{"formula": "AuCu2S4Si", "sg": "No. 121", "xc": "r2SCAN", "color coordinate L*": 48, "colour parameter a*": -2, "CIELAB b*": -12, "metric chroma C*_ab": 12}